Formula	Space group	Functional	Conventional cell volume [Å³]	Number of formula units Z	Volume per atom [Å³]
KCs$_3$HBr$_5$	P4mm	r2SCAN+rVV10	353.6	1	35.36